First-principles data

Within rev-vdW-DF2, Ti2Pt3S3Se7 in P3m1 is found to have a unit cell volume (15 atoms) of 309.8 Å³.
Within PBEsol, IrPdNi2Si2 in P4mm is found to have a unit cell volume of 73.41 Å³ and a number of formula units Z of 1.
Within r2SCAN+rVV10, CsTlSe in P3m1 is found to have a unit-cell volume (Z = 1) of 117.7 Å³.
Within r2SCAN, Li2MnCl4 in Cmmm is found to have a unit cell volume of 277.0 Å³, a number of atoms in the cell of 14 and a volume per atom of 19.79 Å³.
Ca9ReO9 in P4/nmm was studied in PBEsol, where its cell volume V (Z = 2) equals 513.8 Å³ and its volume per atom equals 13.52 Å³.
Cs2TiTeO6 in Fm-3m was studied in r2SCAN, where its volume of the conventional unit cell (Z = 4) equals 543.2 Å³.
GeSi3O8 in P3 was studied in PBEsol, where its cell volume V equals 195.8 Å³ and its number of atoms in the cell equals 12.
Within rVV10, MoReS4 in Pmmn is found to have a unit cell volume (12 atoms) of 220.5 Å³ and a volume per atom of 18.37 Å³.
Within r2SCAN, K4BeAs2 in R-3m is found to have a conventional cell volume (hexagonal axes) of 720.7 Å³ and a number of formula units Z of 3.
Within rev-vdW-DF2, rock-salt LaN is found to have a unit cell volume (Z = 4) of 147.4 Å³.
Fe2SeTe in P-6m2 was studied in PBE (remark: doubtful), where its cell volume equals 71.61 Å³, its number of formula units Z equals 1 and its volume per atom equals 17.90 Å³.
Within BEEF-vdW, Nb3Ir4Ga in I4/mmm is found to have a cell volume of 253.9 Å³ and a number of formula units Z of 2.
SrPoO3 in Pnma was studied in r2SCAN, where its unit-cell volume equals 315.8 Å³, its number of atoms in the cell equals 20 and its volume per atom equals 15.79 Å³.
Within r2SCAN+rVV10, MgC in P21/m is found to have a unit-cell volume (80 atoms) of 1215 Å³.
BaPdSiGe2 in I4mm was studied in r2SCAN+SOC, where its conventional cell volume equals 210.7 Å³, its number of atoms in the cell equals 10 and its volume per atom equals 21.07 Å³.
Within r2SCAN+rVV10, Ra2TeF2 in I4/mmm is found to have a unit-cell volume (Z = 2) of 286.3 Å³.
NaIn2 in P6/mmm was studied in PET-OMat-S (machine-learned potential), where its volume of the conventional unit cell equals 81.02 Å³ and its number of formula units Z equals 1.
V3PdAu2 in Pmmn was studied in r2SCAN, where its unit-cell volume (12 atoms) equals 185.6 Å³.
AcMoO3 in R-3c was studied in r2SCAN, where its conventional cell volume (hexagonal axes, 30 atoms) equals 411.6 Å³.
Within r2SCAN, SrMg2O3 in Pmmn is found to have a unit cell volume of 607.2 Å³ and a number of atoms in the cell of 48.
Within r2SCAN, LaCuO2 in Pmma is found to have a unit-cell volume (Z = 2) of 129.6 Å³.
Within r2SCAN+U, LiLaNp2O8 in Cmmm is found to have a unit-cell volume of 353.5 Å³, a number of formula units Z of 2 and a volume per atom of 14.73 Å³.
Within revPBE, R8 Ge in R-3 is found to have a volume of the conventional unit cell (hexagonal axes, 24 atoms) of 534.3 Å³.
Within LDA, CsBiGeS4 in P21/c is found to have a unit-cell volume of 746.5 Å³ and a number of atoms in the cell of 28.